First-principles data

TlCu2F4 (space group C2/c, monoclinic) by r²SCAN → nearest neighbours (Cu–F) 1.96 Å, nearest neighbours (Tl–F) 2.81 Å
LuBiO3 (space group R3c) by r²SCAN → formation energy -2.5 eV per atom
K3BiPu2S6 (space group C2/m, monoclinic) by r2SCAN+rVV10 shifted to the HSE06 gap → refractive index at long wavelengths 2.21, electronic permittivity 4.87, refractive index at 589 nm 2.29, birefringence at long wavelengths 0.183, birefringence at 589 nm 0.228, Abbe number 18
HoTl(110) (Pm-3m)/BiF3(010) (Pnma) interface by r2SCAN+rVV10 with HSE06 band edges (remark: this method failed a lab check: a barrier's change between two metals on one substrate; 4f levels left out) → hole barrier 5.37 eV
Fe2MnNi (space group Fm-3m) by GGA-PBEsol → lowest optical phonon at the zone centre (negative if imaginary) 208.9 cm⁻¹
Sr2PBr (space group R-3m, rhombohedral) by r2SCAN+rVV10 → volume 31 Å³ per atom
MgGeTe2 (space group R-3m, rhombohedral), Te-on-Ge antisite by r2SCAN+rVV10 with HSE06 band edges (remark: further charges may be stable) → unpaired electrons (charge +2) 0.00, unpaired electrons (charge +1) 1, unpaired electrons (charge 0) 0.00
CsRhMo2O8 (space group C2/m, monoclinic) by r2SCAN shifted to the HSE06 gap → refractive index at 589 nm (at 5° from c) 2.01, refractive index at 589 nm (along b) 2.10, refractive index at 589 nm (nearly perpendicular to the bc plane) 2.16